According to DFT-PBEsol, YCu26 (Fm-3m) has a volume of the conventional unit cell of 1283 Å³, a number of atoms in the cell of 108 and a volume per atom of 11.88 Å³.
At the DFT-PBE level, Tl3NbSe4 (I-43m) shows a conventional cell volume of 520.1 Å³ and a number of atoms in the cell of 16.